First-principles data

When pyrite-type IrO2 is calculated with PET-MAD-S 1.6 (machine-learned potential), the unit cell volume is 116.1 Å³, the number of atoms in the cell is 12 and the volume per atom is 9.679 Å³.